Task: estimate the PET-OMAD-S (machine-learned potential) result for Ge substituting for Si (next to 5 Si, 1 V and 4 W) in VWSi4 in P4/mmm (1 in 16).
Answer: substitution energy 0.72 eV

Q: What does r2SCAN + SOC give for K₃La₂ScS₆ in C2/m?
A: The r2SCAN gap with the coupling is 2.65 eV.

Q: What does HSE06 + SOC give for holes in SrV2O6 in Pnma (remark: The holes are so heavy that they may hop rather than move in bands, which the calculation assumes)?
A: The Seebeck coefficient at 600 K (doping 1e+18 per cm³) is 849 μV/K, the Seebeck coefficient at 600 K (doping 1e+19 per cm³) is 651 μV/K, the Seebeck coefficient at 600 K (doping 1e+20 per cm³) is 453 μV/K and the Seebeck coefficient at 600 K (doping 1e+21 per cm³) is 258 μV/K.

Q: What does r2SCAN with HSE06 band edges give for interstitial H in ZnGaAsS in R3m (in the growth that favours it most)?
A: The formation energy with Fermi level in mid gap is 2.04 eV.

Q: What does r2SCAN give for BiPO₄ in P2₁/m (temp. 600 K)?
A: The frequency below which heat is carried (50%) is 52 cm-1 and the frequency below which heat is carried (90%) is 479 cm-1.

Q: What does r2SCAN + SOC give for hole transport in LaYO₃ in Imma?
A: The highest power factor over relaxation time (300 K) is 13 ×10¹⁰ W/(m K² s), the highest power factor over relaxation time (600 K) is 26 ×10¹⁰ W/(m K² s) and the highest power factor over relaxation time (900 K) is 32 ×10¹⁰ W/(m K² s).

Task: estimate the r2SCAN result for SrMg₄Au₂ in P4₂/mnm.
Answer: states at Fermi level with spin-orbit coupling 0.40 per eV per atom

Q: What does rev-vdW-DF2 give for Pt₄S₅Te₃ in Pm?
A: The computed band gap is 0.00 eV.